First-principles data

| Crystal | Symmetry | Case | Method | Remark | Result |
|---|---|---|---|---|---|
| ScPTe | Pnma | - | r2SCAN | - | solar absorptivity of the opaque material 52 %; luminous transmittance T_lum for a 10 nm thin film 20 %; spectral width of the indefinite-permittivity range 0.00 eV; avg. Im ε_inter for λ from 800 to 2500 nm 11 |
| Mo4TaCN4 | P3m1 | neutral molybdenum monovacancy (site 4 of 4), 40-atom cell, from the pure elements | vdW-DF3-opt2 | doubtful: it includes the strain energy of another functional's geometry | formation energy 3.41 eV |
| Mg4RbP2As | P4/mmm | - | PBEsol | - | elastic stiffness constant C13 9.25 GPa; elastic stiffness constant C33 42.09 GPa; elastic stiffness constant C44 4.31 GPa; Voigt-Reuss-Hill Poisson ratio ν_VRH 0.285 |
| scheelite-type AgTcO4 | I41/a | at 300 K | r2SCAN | - | median MFP of heat-carrying phonons 1.6 nm; median vg of heat-carrying phonons 1.5 km s⁻¹; median lifetime of heat-carrying phonons 1.3 ps |
| ScAg2YO4 | P-3m1 | hole transport | HSE06 + SOC | - | Seebeck coefficient (1e+18 cm⁻³ doping, 900 K) 862 uV/K; Seebeck coefficient (1e+19 cm⁻³ doping, 900 K) 664 uV/K; Seebeck coefficient (1e+20 cm⁻³ doping, 900 K) 465 uV/K; Seebeck coefficient (1e+21 cm⁻³ doping, 900 K) 266 uV/K |
| TlNa3K2O4 | Pnnm | - | r²SCAN + SOC | - | spin splitting of the valence band 0.00 meV; valence-band spin-splitting constant 0.00 eV Å; spin-splitting energy ΔE (CB) 0.00 meV; spin-splitting parameter α of the conduction band 0.00 eV Å |
| AlNb5Sb2 | I4/mcm | - | r2SCAN | - | principal component of the electric field gradient at the aluminum site 0.66 ×10²¹ V/m²; EFG asymmetry parameter η at the Al site 0.00; absolute value of the nuclear quadrupole coupling constant of aluminum 2.35 MHz; highest ν_NQR(Al) 0.705 MHz; principal component of the electric field gradient at the antimony site 14.7 ×10²¹ V/m²; EFG asymmetry parameter η at the Sb site 0.38 |
| Mg2AgCs3Cl8 | P-3m1 | - | r²SCAN+rVV10 | - | shortest Mg–Cl bond length 2.28 Å; shortest Ag–Cl bond length 2.73 Å; shortest Cs–Cl bond length 3.30 Å |
| iodine pentoxide | P2_1/c | - | r²SCAN shifted to the HSE06 gap | - | photon energy at which the direct absorption coefficient reaches 1 μm⁻¹ 4.11 eV; calculated absorption edge offset above Eg 0.08 eV; photon energy at which the direct absorption coefficient reaches 10 μm⁻¹ 4.22 eV; direct contribution to the absorption coefficient at 589 nm 0.00 per μm; ideal PCE at 0.5 μm absorber thickness (direct transitions only) 0.0 % |
| CoGd2Si2 | C2/m | - | r2SCAN | - | bare conduction-electron plasma energy Ep 2.26 eV; lowest bare plasma energy over all polarisations 1.69 eV; lowest plasmon energy 15.52 eV; solar absorptivity of the opaque material 52 %; luminous transmittance T_lum for a 10 nm thin film 28 %; spectral width of the indefinite-permittivity range 0.00 eV |
| Ca4PCl5 | C2/m | -1% uniaxial strain along [100] | r2SCAN | - | static relative permittivity 7.0 |
| NiPt4Co | P4/mmm | +2.25% uniaxial strain along [100] | MACE-MPA-0 (machine-learned potential) | - | softest optical mode frequency at q = 0 (negative if unstable) 64.21 1/cm |
| AgLiWO4 | I-4 | - | PBEsol | - | calculated band gap Eg 2.53 eV |
| RuMg3O5 | P2_1/m | - | r2SCAN | - | largest atomic magnetic moment 0.99 μB; magnetic polarization J 0.00 T; magnitude of the spin polarization at the Fermi level 0.00 % |
| Al4Ga2P3Sb3 | Pm | neutral copper at an interstitial site, 48-atom cell, from the pure elements | WC | doubtful: it includes the strain energy of another functional's geometry | formation energy 1.24 eV |
| SrBiNpO6 | P-31c | - | r²SCAN shifted to the HSE06 gap + SOC | - | static index of refraction (electronic only) 2.17; high-frequency dielectric constant ε∞ 4.71; n at 589 nm 2.29; optical anisotropy Δn in the long-wavelength limit 0.291; refractive-index anisotropy at 589 nm 0.362; photon energy at which the direct absorption coefficient reaches 1 μm⁻¹ 2.66 eV |
| CaBiCrO5 | P21/c | - | r²SCAN+U | - | mean Ca Bader volume 12.4 Å^3; mean Bi Bader volume 21.3 Å^3; mean Cr Bader volume 7.8 Å^3; mean O Bader volume 17.1 Å^3 |
| ZnPd9Ni2 | P4/mmm | - | r²SCAN + SOC | - | μ_orb of Ni (spins ∥ c) 0.083 μB; orbital magnetic moment of nickel with spins along the a axis 0.093 μB |
| Pt4MnLa2Ge3 | P-4m2 | - | r2SCAN | - | density 11.3 g/cm3 |
| AuLiI2 | R-3m | - | HSE06 | - | calculated direct gap Eg^dir 3.48 eV; calculated E_gap with SO coupling 2.82 eV; calculated SOC-corrected minimum direct gap 3.10 eV |
| InIrDy | P-62m | - | r2SCAN | - | wavelength of the reflectance dip 540 nm; reflectivity at the bottom of the spectral dip 45 % |
| P2Te | C2/m | - | r²SCAN+rVV10 | - | NN P–P separation 2.20 Å; shortest P–Te bond length 2.53 Å |
| iron oxyfluoride | P2_1/c | - | r²SCAN+U | - | Fe 3d orbital occupancy per atom 5.6; centre of gravity of the occupied Fe 3d states with respect to the top of the valence band -5.28 eV; O 2p orbital occupancy per atom 5.1; centre of gravity of the occupied O 2p states with respect to the top of the valence band -2.29 eV; F 2p orbital occupancy per atom 5.7; centre of gravity of the occupied F 2p states with respect to the top of the valence band -4.10 eV |
| VPuRbF6 | Imma | - | r²SCAN+U | - | principal component of the electric field gradient at the rubidium site -4.57 ×10²¹ V/m²; EFG asymmetry parameter η at the Rb site 0.23; absolute value of the nuclear quadrupole coupling constant of rubidium 14.8 MHz; highest ν_NQR(Rb) 7.44 MHz; principal component of the electric field gradient at the vanadium site 3.77 ×10²¹ V/m²; EFG asymmetry parameter η at the V site 0.01 |